Simulation summary

HSE06 + SOC predicts that CB electrons in barium metavanadate (P-31m) has a thermopower at 600 K for a doping level of 1e+18 cm⁻³ of -745 uV/K, a thermopower at 600 K for a doping level of 1e+19 cm⁻³ of -547 uV/K, a thermopower at 600 K for a doping level of 1e+20 cm⁻³ of -348 uV/K and a thermopower at 600 K for a doping level of 1e+21 cm⁻³ of -152 uV/K.

HSE06 predicts that the O 1s core level of In7GeIrO8 (F-43m) has a core-electron binding energy (CEBE) measured from the VB top of 528.36 eV.

vdW-DF2 predicts that CdFe2SiP (I4mm) has a computed energy gap of 0.00 eV.

r2SCAN predicts that Y2Fe2Ni15 (R-3m) has a principal component of the electric field gradient at the yttrium site of 4.14 ×10²¹ V/m², an EFG asymmetry parameter η at the Y site of 0.00, a principal component of the electric field gradient at the iron site of -0.80 ×10²¹ V/m² and an EFG asymmetry parameter η at the Fe site of 0.00.